| Compound | Space group | System | Method | Calculated E_gap [eV] |
|---|---|---|---|---|
| rhombohedral LiScAlBiO6 | R3, rhombohedral | +3% strain along [1-100], no Poisson relaxation | DD-r2SCANH | 3.34 |
| Rb2NaBO3 | C2 | - | HSE06 | 4.39 |